| crystal | space group | system | experiment | theory | remark | result |
|---|---|---|---|---|---|---|
| Fe₂NiCuN | P4/mmm | - | - | r²SCAN | - | DOS at the Fermi level 0.63 per eV per atom |
| Ti₄AlC₃ | P6₃/mmc | - | - | r²SCAN | - | reflectivity at 450 nm 47 %; reflectivity at 550 nm 49 %; reflectivity at 633 nm 53 %; reflectivity at 650 nm 52 % |
| Sm₂RuOs₃ | P6₃/mmc | - | - | r²SCAN | 4f levels left out | calculated band-gap energy 0.00 eV |
| LaCuGaAl₂ | Imm2 | - | - | r²SCAN | - | elastic stiffness C11 149 GPa; elastic stiffness C12 34.8 GPa; elastic stiffness C13 66.9 GPa; elastic stiffness C22 158 GPa; elastic stiffness C23 63.6 GPa; elastic stiffness C33 132 GPa |
| HgZn(AsO₄)(OH) | Pnma | - | - | r²SCAN | - | energy above the hull (EAH) 0.0 meV atom⁻¹; atomization energy per atom 3.59 eV atom⁻¹; crystallographic density D_x 6.68 g/cc; spin-orbit-corrected formation energy per atom -1.215 eV atom⁻¹ |
| Ag₂ZnGa | Imm2 | - | - | r²SCAN | - | formation enthalpy -0.01 eV atom⁻¹ |
| Y₆Sn₂ON | Fm3̄m | - | - | r²SCAN | - | O 2p PDOS per atom integrated over occupied states 4.9; centre of gravity of the occupied O 2p states with respect to the Fermi energy -6.60 eV; N 2p PDOS per atom integrated over occupied states 4.1; centre of gravity of the occupied N 2p states with respect to the Fermi energy -4.47 eV |
| YPdAl3 | Pnma | - | - | r²SCAN | - | spectral position of the reflectivity minimum 480 nm; minimum reflectance of the dip 48 % |
| Hf2ZrFe3 | P4/mmm | - | - | r²SCAN | - | antiferromagnetic-to-paramagnetic transition temperature 436 K; mean-field ordering temperature 517 K; smallest spin wave velocity 41 km s⁻¹ |
| Ce2PrTbN4 | P2/m | - | - | r²SCAN | - | nearest-neighbour bond length d(Ce–N) 2.48 angstrom; nearest-neighbour bond length d(Tb–N) 2.52 angstrom; nearest-neighbour bond length d(Pr–N) 2.59 angstrom |
| RhPtCuIn | F4̄3m | - | - | r²SCAN | - | In 5s PDOS per atom integrated over occupied states 1.1; centre of gravity of the occupied In 5s states with respect to the Fermi energy -6.57 eV; In 5p PDOS per atom integrated over occupied states 2.2; centre of gravity of the occupied In 5p states with respect to the Fermi energy -3.96 eV |
| chalcopyrite Ga₂AsP | I4̄2d | v(P) defect | - | r²SCAN with HSE06 band edges | further charges may be stable | number of unpaired spins in charge state +1 0.00; number of unpaired spins in charge state -1 0.00; number of unpaired spins in charge state -2 1; number of unpaired spins in charge state -3 0.00 |
| CuZnGaSe3 | Cm | - | - | r²SCAN+SOC | The undoped crystal's own electrons and holes change the coefficient by 10 μV/K or more up to 10¹⁸ per cm³ at 600 K and up to 10¹⁹ at 900 K, and the second set's often at heavier doping and lower temperature too. Those values, of which some even have their sign reversed, hang on the gap, and on giving electrons and holes the same relaxation time. r2SCAN usually makes a gap too narrow. HSE06 gives these bands a gap of 1.17 eV | largest principal value of the undoped σ/τ tensor at 300 K 0.00076 ×10¹⁸ per Ω m s; largest principal value of the undoped σ/τ tensor at 600 K 0.12 ×10¹⁸ per Ω m s; largest principal value of the undoped σ/τ tensor at 900 K 0.72 ×10¹⁸ per Ω m s; second-largest principal value of intrinsic σ/τ at 300 K 0.00050 ×10¹⁸ per Ω m s; second-largest principal value of intrinsic σ/τ at 600 K 0.078 ×10¹⁸ per Ω m s; second-largest principal value of intrinsic σ/τ at 900 K 0.48 ×10¹⁸ per Ω m s |
| monoclinic ZrO₂ | P2₁/c | Hf(Zr)-v(Zr) pair | - | r²SCAN | the host may rearrange around Hf_Zr–v_Zr(-1); Hf_Zr–v_Zr can rearrange into a lower defect | metastable (−/2−) level relative to the valence band maximum 1.36 eV |
| PdPb2 on GaN(000-1) | - | - | - | r²SCAN | - | specific interfacial energy 1.38 J m⁻² |
| RhIr₅B₄ | C2/m | - | - | r²SCAN | - | modulus of rigidity (G) 101 GPa; Young modulus 272 GPa; Poisson's ratio 0.35; crystallographic density D_x 15.8 g/cc; K 304 GPa; universal elastic anisotropy (A_U) 2.9 |
| Sr₃AlAs₃ | Cmce | - | - | r²SCAN+rVV10 | - | elastic stiffness C11 88.4 GPa; elastic stiffness C12 29.8 GPa; elastic stiffness C13 22.3 GPa; elastic stiffness C22 78.4 GPa; elastic stiffness C23 33.3 GPa; elastic stiffness C33 95.9 GPa |
| Ta₂Nb₂W₄B₃C | Cm | - | - | HSE06 | - | calculated band-gap energy 0.00 eV |
| non-crystalline AlTiOx (Al:Ti = 58:42) | - | - | - | r²SCAN+rVV10 | a learned potential made the glass | c_v (harmonic, 500 K) 0.912 kJ/(kg K); c_v (harmonic, 600 K) 0.955 kJ/(kg K) |
| non-crystalline Si-Sc-O-N (cation ratio Si:Sc = 90:10, N/(N+O) = 0.37) | - | - | - | r²SCAN | a learned potential made the glass | energy of formation per atom -2.180 eV atom⁻¹ |
| double perovskite Ba₂InTaO₆ | - | v(Ta) defect | - | r²SCAN with HSE06 band edges | - | (−/4−) level relative to the valence band maximum 2.09 eV; (−/4−) level's depth below the conduction band minimum 3.79 eV; (4−/5−) level relative to the valence band maximum 2.12 eV; (4−/5−) level's depth below the conduction band minimum 3.76 eV |
| TiIrPtCo | Pmmm | - | - | optB88-vdW | - | mean density of states in a window of roughly ±0.2 eV centred on E_F 0.667 states/eV per atom; mean Fermi velocity ⟨v_F⟩ 3.858 10⁵ m/s |
| ZnGa₃ON₃ | P1 | v(Zn) defect, 1a site (0.16, 0.82, 0.25), in equilibrium with the host's decomposition products | - | r²SCAN with HSE06 band edges | - | defect formation energy E^f for a mid-gap Fermi level 4.18 eV |
| V | Im3̄m | - | C44 = 42.6 GPa (cubic, single crystal, 293 K) | GGA-PBE | - | elastic tensor component C33 269 GPa; elastic tensor component C44 23.3 GPa; elastic tensor component C66 23.3 GPa |
| FeCrO2Br2 | Pmm2 | - | - | r²SCAN+U+rVV10 | - | energy above the hull (EAH) 61 meV atom⁻¹; crystallographic density D_x 4.68 g/cc |
| Nb₅Pb | Cmmm | - | - | r²SCAN | - | lowest ω_opt(Γ) (< 0 if imaginary) 84.21 cm⁻¹ |
| MgSc₂NbO₅N | P1 | - | - | r²SCAN | - | formation enthalpy -3.02 eV atom⁻¹ |
| Fe₂Ni₅Rh₅ | C2/m | - | - | r²SCAN | - | calculated band-gap energy 0.00 eV |
| Ca₂Co₂GaC | Immm | - | - | r²SCAN | - | V/N 17.8 Å3/atom |
| amorphous Sb40Ge20As9Te31 | - | - | - | r²SCAN with HSE06's shift | a learned potential made the glass | refractive index (1550 nm) 5.564 |
| CdZn2S3 | Cc | (010) surface | - | r²SCAN | - | E_vac − E_VBM 6.22 eV |
| CrZn7 | Fm-3m | - | - | r²SCAN | - | modulus of rigidity (G) 43.0 GPa; Young modulus 111 GPa; Poisson's ratio 0.30; crystallographic density D_x 7.48 g/cc; K 90.9 GPa; universal elastic anisotropy (A_U) 0.24 |